Computed values

[HSE06] 4H-SiC (P6₃mc, hexagonal), point defect Tiᵢ: donor level (+1/0) above Ev = 2.83 eV, donor level (+1/0) below Ec = 0.31 eV
[HSE06] α-quartz SiO₂ (P3₂21, trigonal), V_Si-As_Si associate (remark: As_Si–v_Si(-3) may not be converged; As_Si–v_Si(-5) can rearrange into a lower defect; the host may rearrange around As_Si–v_Si(-5); As_Si–v_Si(-5) may not be converged): transition level (-3/-5) above Ev = 6.91 eV, transition level (-3/-5) below Ec = 0.88 eV
[HSE06] cubic BAs, Si_B-As_B associate: triple donor level (+3/+2) above Ev = 0.42 eV, triple donor level (+3/+2) below Ec = 1.41 eV, double donor level (+2/+1) above Ev = 0.85 eV, double donor level (+2/+1) below Ec = 0.98 eV, donor level (+1/0) above Ev = 1.43 eV, donor level (+1/0) below Ec = 0.40 eV
[HSE06] Y₄Ga₂O₉ (P2₁/c, monoclinic), point defect V_O, site 4e at 0.32 0.73 0.39 (remark: further charges may be stable): transition level (+2/0) above Ev = 3.02 eV, transition level (+2/0) below Ec = 2.32 eV
[HSE06] SrTeSe₂ (Pm, monoclinic), point defect Br_Se, site 2c at 0.51 0.25 0.14: donor level (+1/0) above Ev = 0.94 eV, donor level (+1/0) below Ec = 0.00 eV
[PBE0] beta-Ga2O3 (C2/m), C on O's site next to Mg on Ga's site (remark: C_O–Mg_Ga(+5) has rearranged away from the named sites; C_O–Mg_Ga(+5) may not be converged; the host may rearrange around C_O–Mg_Ga(+3); the host may rearrange around C_O–Mg_Ga(+5)): transition level (+5/+3) above Ev = 2.49 eV
[r2SCAN with HSE06 band edges] rooseveltite (BiAsO₄), point defect Mo_As: transition level (+1/-1) above Ev = 3.21 eV, transition level (+1/-1) below Ec = 1.60 eV, double acceptor level (-1/-2) above Ev = 3.84 eV, double acceptor level (-1/-2) below Ec = 0.98 eV, triple acceptor level (-2/-3) above Ev = 3.92 eV, triple acceptor level (-2/-3) below Ec = 0.90 eV
[r2SCAN+rVV10 with HSE06 band edges] Rb2GeS3 (C2/m), Al on Ge's site: donor level (+1/0) above Ev = 0.72 eV, donor level (+1/0) below Ec = 2.67 eV, acceptor level (0/-1) above Ev = 0.98 eV, acceptor level (0/-1) below Ec = 2.41 eV